DFT (r2SCAN) predicts that Y2Pt3Cu (space group P63/mmc) has a 4d-projected local density of states at the Fermi level per eV per yttrium atom of 0.46, a 5d-projected local density of states at the Fermi level per eV per platinum atom of 0.15 and a 3d-projected local density of states at the Fermi level per eV per copper atom of 0.12. DFT (r2SCAN) gives HfRh2AsP (space group P3m1) (m/n superlattice, m = 1, n = 1) an average volume per atom of 16 Å³/atom. r2SCAN+rVV10 predicts that BiP (space group C2/m) has a calculated bandgap energy of 0.0 eV. rev-vdW-DF2 gives Hf2Au3 (space group P4/nmm) (remark: doubtful: it includes the strain energy of another functional's geometry) a formation enthalpy of -0.7 eV per atom.